Compound  Symmetry  Functional  Remark  Result
CBTS  Ama2  r²SCAN+rVV10  -  unit-cell volume (32 atoms) 736.6 Å³
Fe5Ge2  Ibam  DFT-r2SCAN  doubtful: it relaxed to a cell whose proportions differ from the given one's by over 8%  unit-cell volume (Z = 4) 357.6 Å³
Rh3Ga  Pm-3m  vdW-DF2  -  unit-cell volume (Z = 1) 62.63 Å³; volume per atom 15.66 Å³
Ca4FeCo(CN)4  C2/m  DFT-r2SCAN  -  unit-cell volume (Z = 2) 404.0 Å³; volume per atom 14.43 Å³
W4SeS7  Cm  PBE+D3(BJ)  -  unit-cell volume 425.4 Å³; number of formula units Z 2; volume per atom 17.73 Å³
aluminium sulfide  C2/m  DFT-HSE06  -  unit-cell volume (Z = 4) 375.3 Å³; volume per atom 18.76 Å³
Na4NiPdP4  C2/m  DFT-r2SCAN  -  unit-cell volume (20 atoms) 404.8 Å³; volume per atom 20.24 Å³
W2CoPt  Pmm2  DFT-PBEsol  -  unit-cell volume (4 atoms) 55.98 Å³